Computed values

Task: estimate the r2SCAN result for cubic BaAg5 (F-43m).
Answer: ε′(633 nm) -8.1 and ε2 at 633 nm 12

Task: estimate the r²SCAN with HSE06 band edges result for tungsten at an interstitial site (W_i) in 4H-SiC (P63mc) (at the chemical potential limit most favorable to the defect).
Answer: formation energy (EF = Eg/2) 10.02 eV